When Sr2Pt7O18 (P-1) is calculated with r2SCAN meta-GGA, the energy above hull is 0.0 meV/atom, the cohesive energy is 4.52 eV/atom, the states at Fermi level is 0.18 per eV per atom, the unenhanced Sommerfeld coefficient is 11.1 mJ/(mol K²), the density is 9.60 g/cm³ and the formation energy with spin-orbit coupling is -1.041 eV/atom.

When Pd4InSn (C2/m) is calculated with r2SCAN meta-GGA, the energy above hull is 77 meV/atom, the cohesive energy is 4.15 eV/atom, the states at Fermi level is 0.37 per eV per atom, the unenhanced Sommerfeld coefficient is 5.28 mJ/(mol K²), the density is 10.98 g/cm³ and the formation energy with spin-orbit coupling is -0.465 eV/atom.

We ran PBEsol+DMFT on TaNb2Mo3 (P2/m) and found that its electronic heat capacity coefficient γ is 9.372 mJ/(mol K²).

When Ca2PtN2 (I4/mmm) is calculated with r2SCAN meta-GGA, the vibrational entropy (50 K) is 10.5 J/(mol K), the vibrational entropy (100 K) is 36.0 J/(mol K), the vibrational entropy (200 K) is 86.5 J/(mol K), the vibrational entropy (298 K) is 125.0 J/(mol K), the vibrational entropy (600 K) is 204.0 J/(mol K) and the vibrational entropy (1000 K) is 265.5 J/(mol K).

We ran PBEsol+DMFT on Sc2Mn2CSi2 (I4/mmm) and found that its electronic heat capacity coefficient γ is 59.255 mJ/(mol K²).

When PtRhO4 (P2/m) is calculated with r2SCAN meta-GGA, the energy above hull is 11 meV/atom, the cohesive energy is 4.53 eV/atom, the states at Fermi level is 0.37 per eV per atom, the unenhanced Sommerfeld coefficient is 5.22 mJ/(mol K²), the density is 9.48 g/cm³ and the formation energy with spin-orbit coupling is -0.798 eV/atom.

When Cd4OF6 (P42/nmc) is calculated with r2SCAN meta-GGA, the isochoric heat capacity (50 K) is 57 J/(mol K), the isochoric heat capacity (100 K) is 136 J/(mol K), the isochoric heat capacity (200 K) is 214 J/(mol K), the isochoric heat capacity (298 K) is 243 J/(mol K), the isochoric heat capacity (600 K) is 266 J/(mol K) and the isochoric heat capacity (1000 K) is 272 J/(mol K).

We ran a learned potential, harmonic, on a structure that the potential relaxed and DFT didn't on Hf3SnO8 (C2/c) and found that its ratio of the lowest phonon gap's upper edge to its lower (1 if there is no gap) by a learned potential is 1, its zero-point energy by a learned potential is 68.8 meV per atom and its vibrational entropy at 298 K by a learned potential is 229 J/(mol K).

When ZrNiCuAl (F-43m) is calculated with r2SCAN meta-GGA, the energy above hull is 12 meV/atom, the cohesive energy is 4.97 eV/atom, the states at Fermi level is 0.39 per eV per atom, the unenhanced Sommerfeld coefficient is 3.68 mJ/(mol K²) and the density is 6.90 g/cm³.

When KH2TeCl8 (P-1) is calculated with r2SCAN+rVV10, the energy above hull is 46 meV/atom, the cohesive energy is 2.47 eV/atom, the states at Fermi level is 0.26 per eV per atom, the unenhanced Sommerfeld coefficient is 7.4 mJ/(mol K²), the density is 2.34 g/cm³ and the formation energy with spin-orbit coupling is -0.915 eV/atom.

When Hf2CS MAX phase (P63/mmc) is calculated with r2SCAN meta-GGA, the energy above hull is 0.0 meV/atom, the cohesive energy is 7.31 eV/atom, the states at Fermi level is 0.14 per eV per atom, the unenhanced Sommerfeld coefficient is 1.36 mJ/(mol K²), the density is 11.21 g/cm³ and the formation energy with spin-orbit coupling is -1.486 eV/atom.

When Sc3Se (I-4) is calculated with r2SCAN meta-GGA, the energy above hull is 91 meV/atom, the cohesive energy is 4.48 eV/atom, the states at Fermi level is 0.86 per eV per atom, the unenhanced Sommerfeld coefficient is 8.08 mJ/(mol K²) and the density is 4.18 g/cm³.

We ran PBEsol+DMFT on Hf2ZrTi3Al6 (C2/m) and found that its electronic heat capacity coefficient γ is 27.78 mJ/(mol K²).

When amorphous Ni60Nb40 (at.%) is calculated with r2SCAN meta-GGA (remark: a learned potential made the glass), the states at Fermi level is 0.89 per eV per atom and the bare Sommerfeld coefficient is 2.5 ×10⁻⁴ k_B/K per atom.

When Cr2MnIrN (Pmm2) is calculated with r2SCAN meta-GGA, the energy above hull is 132 meV/atom, the cohesive energy is 4.83 eV/atom, the states at Fermi level is 0.77 per eV per atom, the unenhanced Sommerfeld coefficient is 9.05 mJ/(mol K²), the density is 10.1 g/cm³ and the formation energy with spin-orbit coupling is -0.402 eV/atom.

When Y3VO6 (R-3) is calculated with r2SCAN+U, the isochoric heat capacity (50 K) is 22 J/(mol K), the isochoric heat capacity (100 K) is 76 J/(mol K), the isochoric heat capacity (200 K) is 159 J/(mol K), the isochoric heat capacity (298 K) is 199 J/(mol K), the isochoric heat capacity (600 K) is 235 J/(mol K) and the isochoric heat capacity (1000 K) is 244 J/(mol K).